Computed values

Crystal	Space group	Theory	Result
GaSrN	P4/nmm, tetragonal	GGA-PBEsol	unit cell volume (Z = 2) 109.4 Å³
Ta2RuO6	P4_2/mnm, tetragonal	r²SCAN	unit cell volume 207.2 Å³; number of formula units Z 2
Ta3NbO10	Pm	GGA-PBE	unit cell volume 197.7 Å³; number of formula units Z 1; volume per atom 14.12 Å³
AlCuY2	Fm-3m, cubic	MS-PBEl	unit cell volume 366.9 Å³; number of atoms in the cell 16; volume per atom 22.93 Å³
double perovskite YBa2SbO6	Fm-3m, cubic	r²SCAN	unit cell volume 600.8 Å³; number of formula units Z 4
IrLa2Ge2	Cmcm, orthorhombic	r²SCAN+rVV10	unit cell volume (20 atoms) 471.8 Å³
AsTaCl8	P2, monoclinic	PET-OMat-S+D3(BJ) (machine-learned potential)	unit cell volume (10 atoms) 274.2 Å³
GeCl3	R-3, rhombohedral	r²SCAN+D3(BJ)	unit cell volume (hexagonal axes) 714.5 Å³; number of atoms in the cell 24
HfCu2	P6/mmm	r²SCAN	unit cell volume 44.37 Å³; number of atoms in the cell 3
Os2LaB2	Fddd, orthorhombic	r²SCAN	unit cell volume (Z = 8) 615.2 Å³; volume per atom 15.38 Å³
B1 scandium monosulphide	-	GGA-PBE	unit cell volume 142.3 Å³; number of formula units Z 4
PbMg2N	Cmcm, orthorhombic	r²SCAN	unit cell volume 296.3 Å³; number of atoms in the cell 16; volume per atom 18.52 Å³
Zn2Hg2SnS5	Imm2, orthorhombic	r²SCAN	unit cell volume (Z = 2) 476.9 Å³
X2-scandium monosilicate	-	GGA-PBEsol	unit cell volume 743.9 Å³; number of atoms in the cell 64; volume per atom 11.62 Å³
InBAs2	Cm, monoclinic	PET-OMAD-S (machine-learned potential)	unit cell volume 651.8 Å³; number of formula units Z 8; volume per atom 20.37 Å³
Sc4Sb3Te	Cmmm	r²SCAN+rVV10	unit cell volume 402.1 Å³; number of atoms in the cell 16
CsIr2GeSb	I4mm	r²SCAN	unit cell volume (Z = 2) 266.8 Å³; volume per atom 26.68 Å³
BST 50/50 (BaSrTi2O6)	I4mm, tetragonal	RPBE	unit cell volume (20 atoms) 266.6 Å³
MgCdSn2As4	I-4	GGA-PBEsol	unit cell volume 444.5 Å³; number of formula units Z 2
AuZn5Rh4Y6	Amm2, orthorhombic	r²SCAN	unit cell volume 653.4 Å³; number of atoms in the cell 32; volume per atom 20.42 Å³
Hg4SSeTe2	Fmm2, orthorhombic	PET-OMat-S+D3(BJ) (machine-learned potential)	unit cell volume (32 atoms) 1003 Å³
AlGaO3	R3c, rhombohedral	GGA-PBEsol	unit cell volume (hexagonal axes) 273.4 Å³; number of formula units Z 6
Ti2ZrHf6	P6/mmm, hexagonal	r²SCAN	unit cell volume 191.1 Å³; number of atoms in the cell 9
Mn2PtSb6	P-31m	r²SCAN	unit cell volume (Z = 1) 217.3 Å³